DFT results

* Li2Cu4S3 (C2/m): r²SCAN shifted to the HSE06 gap calculated absorption onset energy minus bandgap 0.29 eV, E$_{onset}$ (direct absorption, α = 10/μm) 2.13 eV, direct absorption coefficient at 589 nm 9.3 per μm, theoretical maximum power conversion efficiency of a 0.5 μm thick solar cell from direct absorption 22.8 %